Calculated properties

BiMnAs<sub>2</sub>O<sub>8</sub> in I-4m2, no. 119 by r2SCAN+U -> V<sub>zz</sub> at the Bi nucleus -8.55 ×10²¹ V/m², EFG asymmetry parameter η at the Bi site 0.00, absolute value of eQV_zz/h at the bismuth nucleus 87.2 MHz, highest zero-field quadrupole resonance frequency of the Bi nuclei 14.5 MHz, V<sub>zz</sub> at the Mn nucleus -2.05 ×10²¹ V/m², EFG asymmetry parameter η at the Mn site 0.00
CaLaAu4 in I-4m2 by r2SCAN meta-GGA -> average Bader volume of Ca 14.3 Å³, average Bader volume of La 21.9 Å³, average Bader volume of Au 27.9 Å³
Si<sub>2</sub>CGe in C2/m, no. 12, (010)-oriented surface, 3.5-Å-thick slab by MVS -> D(E) averaged from about 0.2 eV below to about 0.2 eV above E<sub>F</sub> 0.050 states/eV per atom
rhombohedral KIO<sub>3</sub> by r2SCAN meta-GGA -> ∂E<sub>g</sub>/∂p -145 meV/GPa, theoretical volume deformation potential of the band gap a<sub>V</sub> 3.58 eV, theoretical rate of change of the minimum vertical gap with the natural logarithm of volume 3.58 eV, modulus of hydrostatic compression 24.7 GPa